DFT results

r2SCAN+rVV10 gives the (001) face of Nb<sub>2</sub>S (P4/nmm) a WF of 4.2 eV.